Calculated properties

When rhombohedral TaCuF6 in R-3 is calculated with r2SCAN with spin–orbit coupling (remark: The undoped crystal's own electrons and holes change the coefficient by 10 μV/K or more up to 10¹⁹ per cm³ at 900 K, and the second set's often at heavier doping and lower temperature too. Those values hang on the gap, and on giving electrons and holes the same relaxation time. r2SCAN usually makes a gap too narrow. HSE06 gives these bands a gap of 2.69 eV; The holes are so heavy that they may hop rather than move in bands, which the calculation assumes), the undoped Seebeck coefficient α at 600 K (scattering rate ∝ DOS) is 146 uV/K and the undoped Seebeck coefficient α at 900 K (scattering rate ∝ DOS) is 130 uV/K.

When trigonal SnAs4Se7 in P-3m1 is calculated with HSE06 with spin–orbit coupling, the undoped Seebeck coefficient α at 300 K (scattering rate ∝ DOS) is -684 uV/K, the undoped Seebeck coefficient α at 600 K (scattering rate ∝ DOS) is -345 uV/K and the undoped Seebeck coefficient α at 900 K (scattering rate ∝ DOS) is -225 uV/K.

We ran HSE06 with spin–orbit coupling on NbSiAs in P4/nmm and found that its undoped Seebeck coefficient α at 300 K (scattering rate ∝ DOS) is -9 uV/K, its undoped Seebeck coefficient α at 600 K (scattering rate ∝ DOS) is -13 uV/K and its undoped Seebeck coefficient α at 900 K (scattering rate ∝ DOS) is -17 uV/K.

We ran r2SCAN with spin–orbit coupling on K2CuP in Cmcm (remark: The undoped crystal's own electrons and holes change the coefficient by 10 μV/K or more up to 10¹⁸ per cm³ at 900 K, and the second set's often at heavier doping and lower temperature too. Those values hang on the gap, and on giving electrons and holes the same relaxation time. r2SCAN usually makes a gap too narrow. HSE06 gives these bands a gap of 1.88 eV) and found that its undoped Seebeck coefficient α at 900 K (scattering rate ∝ DOS) is -736 uV/K.